{"formula": "LiSc6RuI12", "sg": "R-3", "xc": "r2SCAN+rVV10", "maximum on-site magnetic moment [μ_B]": 0.25, "μ_0M_s [T]": 0.00}
{"formula": "amorphous SiC:H (38 at.% Si, 38 at.% C and 24 at.% H, 1.773 g/cc)", "xc": "r2SCAN+rVV10", "remark": "a learned potential made the glass", "phonon heat capacity Cv(500 K) in the harmonic approximation [kJ/(kg K)]": 1.16, "phonon heat capacity Cv(600 K) in the harmonic approximation [kJ/(kg K)]": 1.25}
{"formula": "Ge2 O5 Sc2", "sg": "P-3m1", "xc": "evGW@r2SCAN", "calculated minimum vertical band gap [eV]": 1.750, "median energy of optical excitations [eV]": 6.046}
{"formula": "Al0.875Ga0.125As–In0.0625Ga0.9375As heterointerface, (001) orientation, at the in-plane lattice constant of In0.1875Al0.8125P", "xc": "HSE06+SOC", "conduction band offset of In0.0625Ga0.9375As with respect to Al0.875Ga0.125As [eV]": 0.0387, "valence band offset of Al0.875Ga0.125As with respect to In0.0625Ga0.9375As [eV]": -0.556, "calculated Eg(Al0.875Ga0.125As) [eV]": 1.79, "calculated Eg(In0.0625Ga0.9375As) [eV]": 1.27}
{"formula": "Ti3GeO8", "sg": "P2/m", "xc": "r2SCANh", "calculated bandgap [eV]": 2.9}
{"formula": "Hf1 O4 Si1", "sg": "I4_1/amd", "case": "Va_O-Va_Hf", "xc": "r2SCAN meta-GGA", "remark": "v_Hf–v_O(-4) may not be converged; v_Hf(-4) may not be converged", "complex binding energy ((Va_Hf-Va_O)^{4-} from Va_Hf^{4-} + Va_O^{0}, positive if bound) [eV]": 0.91}
{"formula": "amorphous Si57Ba18B15Al10 oxynitride with 10% N", "xc": "r2SCAN meta-GGA", "remark": "a learned potential made the glass", "static k value": 6.899}
{"formula": "Bi1 Nb1 Pd6", "sg": "P4/mmm", "xc": "r2SCAN meta-GGA", "wavelength of the reflectance dip [nm]": 480, "reflectance R(λ_dip) [%]": 57}
{"formula": "Ag4 Ga3 Mg1", "sg": "C2/m", "xc": "r2SCAN meta-GGA", "Ag 4d orbital occupancy per atom": 9.8, "centroid of the occupied Ag 4d PDOS (EF = 0) [eV]": -5.30, "Ga 4s orbital occupancy per atom": 1.4, "centroid of the occupied Ga 4s PDOS (EF = 0) [eV]": -6.08, "Ga 4p orbital occupancy per atom": 2.4, "centroid of the occupied Ga 4p PDOS (EF = 0) [eV]": -3.60}
{"formula": "Ag1 La3 Se7 Si1", "sg": "P6_3", "xc": "r2SCAN meta-GGA", "electric field gradient Vzz at Ag [×10²¹ V/m²]": 15.3, "ηQ(Ag)": 0.00, "electric field gradient Vzz at La [×10²¹ V/m²]": -6.71, "ηQ(La)": 0.83, "absolute value of the nuclear quadrupole coupling constant of lanthanum [MHz]": 33.4, "highest-frequency La NQR line [MHz]": 6.64}
{"formula": "Au2 Ba4 O8 Sr1", "sg": "I4/mmm", "case": "Na_Ba, 1 in 12", "xc": "DFT (PBEsol)", "substitution energy [eV]": 3.4}
{"formula": "Li2 N6 V3 W1", "sg": "C2/m", "xc": "r2SCAN meta-GGA", "magnitude of the spin contribution to the vanadium magnetic moment in the presence of SOC [μ_B]": 0.48, "total spin moment M_spin with spin–orbit coupling (SOC) [μB per formula unit]": 0.74}